Computed values

Crystal & Case & Method & Remark & Electron affinity χ [eV] \\
\hline
WS2 & sheet, two layers, parallel, S over W & PBE+D3(BJ) & doubtful & 3.92 \\